DFT results

| crystal | space group | case | method | remark | result | measured |
|---|---|---|---|---|---|---|
| Y8C3NS4 | R-3m | - | r2SCAN meta-GGA | metallic, and in good metals electrons carry most of the heat | electron thermal conductivity ke at 300 K (WF law) 31 W/(m K); B/G 1.39; P-wave velocity VP 6.75 km s⁻¹; shear-wave speed cs 4.09 km s⁻¹; Debye-averaged speed of sound 4.52 km s⁻¹; θD 507 K; glass limit of κ_lat 1.2 W/(m K) | - |
| Ni2In3 | P-3m1 | T = 300 K | r2SCAN meta-GGA | metallic, and in good metals electrons carry most of the heat; the lattice part leaves out scattering by electrons, so may be too high | electron thermal conductivity ke at 300 K (WF law) 100 W/(m K); lattice contribution to the thermal conductivity parallel to a 2.9 W/(m K); phonon thermal conductivity along b 2.9 W/(m K); κph ∥ c 4.2 W/(m K) | - |
| Ta | P-421m | T = 300 K | r2SCAN meta-GGA | metallic, and in good metals electrons carry most of the heat; the lattice part leaves out scattering by electrons, so may be too high | electron thermal conductivity ke at 300 K (WF law) 3.7 W/(m K); κph 8.2 W/(m K); lattice thermal conductivity without isotope scattering 8.2 W/(m K); polycrystalline lattice thermal conductivity (100 nm grain size) 5.3 W/(m K); lattice thermal diffusivity (D_lat) 3.8 mm²/s; isochoric volumetric heat capacity 2.17 MJ/(m³ K); heat-capacity-weighted anharmonic linewidth (% of frequency) 0.37 | Ta (bcc, Im-3m): thermal conductivity 54.4 W/(m K) (273 to 373 K) |
| CaScGe2 | Amm2 | - | r2SCAN meta-GGA | metallic, and in good metals electrons carry most of the heat | electron thermal conductivity ke at 300 K (WF law) 15 W/(m K); B/G 1.43; P-wave velocity VP 5.49 km s⁻¹; shear-wave speed cs 3.30 km s⁻¹; Debye-averaged speed of sound 3.65 km s⁻¹; θD 390 K; glass limit of κ_lat 0.87 W/(m K) | - |
| Ti3TaC4 | Cmmm | - | r2SCAN meta-GGA | metallic, and in good metals electrons carry most of the heat | electron thermal conductivity ke at 300 K (WF law) 53 W/(m K); B/G 1.31; P-wave velocity VP 8.75 km s⁻¹; shear-wave speed cs 5.39 km s⁻¹; Debye-averaged speed of sound 5.94 km s⁻¹; θD 811 K; glass limit of κ_lat 2.3 W/(m K) | - |
| Ti6ON5 | C2/m | - | r2SCAN meta-GGA | metallic, and in good metals electrons carry most of the heat | electron thermal conductivity ke at 300 K (WF law) 20 W/(m K); B/G 1.58; P-wave velocity VP 9.72 km s⁻¹; shear-wave speed cs 5.70 km s⁻¹; Debye-averaged speed of sound 6.32 km s⁻¹; θD 886 K; glass limit of κ_lat 2.6 W/(m K) | - |
| Ca2La2Rh | P4/mmm | - | r2SCAN meta-GGA | metallic, and in good metals electrons carry most of the heat | electron thermal conductivity ke at 300 K (WF law) 11 W/(m K); B/G 2.02; P-wave velocity VP 3.73 km s⁻¹; shear-wave speed cs 2.04 km s⁻¹; Debye-averaged speed of sound 2.27 km s⁻¹; θD 204 K; glass limit of κ_lat 0.39 W/(m K) | - |
| LaMgPt2Al2 | P-3m1 | - | r2SCAN meta-GGA | metallic, and in good metals electrons carry most of the heat | electron thermal conductivity ke at 300 K (WF law) 25 W/(m K); B/G 3.28; P-wave velocity VP 4.14 km s⁻¹; shear-wave speed cs 1.93 km s⁻¹; Debye-averaged speed of sound 2.17 km s⁻¹; θD 239 K; glass limit of κ_lat 0.61 W/(m K) | - |
| CaMg2 | Fd-3m | - | r2SCAN meta-GGA | metallic, and in good metals electrons carry most of the heat | electron thermal conductivity ke at 300 K (WF law) 79 W/(m K); B/G 1.39; P-wave velocity VP 5.98 km s⁻¹; shear-wave speed cs 3.63 km s⁻¹; Debye-averaged speed of sound 4.01 km s⁻¹; θD 392 K; glass limit of κ_lat 0.79 W/(m K) | CaMg2 (P63/mmc): Debye temperature 426 K (from elastic constants) |
| Hf2PdAu3 | P4mm | - | r2SCAN meta-GGA | metallic, and in good metals electrons carry most of the heat | electron thermal conductivity ke at 300 K (WF law) 36 W/(m K); B/G 2.67; P-wave velocity VP 4.03 km s⁻¹; shear-wave speed cs 2.01 km s⁻¹; Debye-averaged speed of sound 2.26 km s⁻¹; θD 257 K; glass limit of κ_lat 0.65 W/(m K) | - |
| Sn5Te6 | R-3m | - | r2SCAN+rVV10 | metallic, and in good metals electrons carry most of the heat | κe at 300 K (Wiedemann–Franz, r2SCAN) 6.7 W/(m K); B/G 2.90; P-wave velocity VP 2.87 km s⁻¹; shear-wave speed cs 1.40 km s⁻¹; Debye-averaged speed of sound 1.57 km s⁻¹; θD 147 K; glass limit of κ_lat 0.31 W/(m K) | - |
| HfTaMo4 | Cmmm | - | r2SCAN meta-GGA | metallic, and in good metals electrons carry most of the heat | electron thermal conductivity ke at 300 K (WF law) 120 W/(m K); B/G 2.10; P-wave velocity VP 5.44 km s⁻¹; shear-wave speed cs 2.94 km s⁻¹; Debye-averaged speed of sound 3.28 km s⁻¹; θD 381 K; glass limit of κ_lat 0.96 W/(m K) | - |